DFT results

## PdNiP (P-62m)
r²SCAN results
lattice constant a: 5.973 Å
lattice constant c: 3.634 Å
density: 8.700 g/cm³
mean distance to the nearest neighbour: 2.330 Å
mean distance from Pd to its 11 nearest neighbours: 2.665 Å